MnAsO4 (Cmmm) was studied in r2SCAN+U, where its critical temperature for antiferromagnetic order equals 76 K, its mean-field ordering temperature equals 219 K and its θCW equals -258 K.

Within r2SCAN, copper manganese arsenide (Pnma, no. 62) is found to have a critical temperature for antiferromagnetic order of 469 K, a mean-field ordering temperature of 710 K, a θCW of -1250 K, a magnon bandwidth W of 90 meV and a maximum magnon propagation speed of 39 km s⁻¹. As measured, it has a Néel temperature of 312 K (orthorhombic, TiNiSi type, single crystal, approximate).

MnGeN2 (Pna21) was studied in r2SCAN, where its critical temperature for antiferromagnetic order equals 483 K, its mean-field ordering temperature equals 791 K, its θCW equals -912 K, its magnon bandwidth W equals 87 meV, its maximum magnon propagation speed equals 29 km s⁻¹ and its slowest spin-wave velocity vsw equals 20 km s⁻¹. Experimentally, MnGeN2 (Pna21) has a Néel temperature of 175 °C (approximate).

Within r2SCAN+U, PbMn₃(PO₄)₃ (Imma, no. 74) is found to have a critical temperature for antiferromagnetic order of 41 K, a mean-field ordering temperature of 77 K, a θCW of 46 K, a magnon bandwidth W of 18 meV, a maximum magnon propagation speed of 0.86 km s⁻¹ and a slowest spin-wave velocity vsw of 0.43 km s⁻¹.

La₂CuTiO₆ (P2₁/c, no. 14) was studied in r2SCAN+U, where its critical temperature for antiferromagnetic order equals 9.1 K, its mean-field ordering temperature equals 17 K, its θCW equals -15 K, its magnon bandwidth W equals 9.3 meV, its maximum magnon propagation speed equals 8.8 km s⁻¹ and its slowest spin-wave velocity vsw equals 2.4 km s⁻¹.

CaMn₃O₅ (P2₁/m, no. 11) was studied in r2SCAN+U, where its critical temperature for antiferromagnetic order equals 237 K, its mean-field ordering temperature equals 486 K, its θCW equals 285 K, its magnon bandwidth W equals 124 meV, its maximum magnon propagation speed equals 6.9 km s⁻¹ and its slowest spin-wave velocity vsw equals 4.3 km s⁻¹.

Within r2SCAN+U, CaCoO₃ (P2₁/m, no. 11) is found to have a critical temperature for antiferromagnetic order of 12 K, a mean-field ordering temperature of 26 K, a θCW of -21 K, a magnon bandwidth W of 17 meV and a maximum magnon propagation speed of 5.4 km s⁻¹. Measurements on CaCoO3 (orthorhombic perovskite, Pnma) find a Néel temperature of 95 K.

Within r2SCAN+U, Fe₂V₂O₇ (C2/m, no. 12) is found to have a critical temperature for antiferromagnetic order of 21 K, a mean-field ordering temperature of 34 K, a θCW of 23 K, a magnon bandwidth W of 8.0 meV, a maximum magnon propagation speed of 0.82 km s⁻¹ and a slowest spin-wave velocity vsw of 0.49 km s⁻¹.